DFT results

With PET-OMAD-S (machine-learned potential), we obtain for BaBPF10 (P-62m) a volume of the conventional unit cell of 579.3 Å³ and a number of atoms in the cell of 39.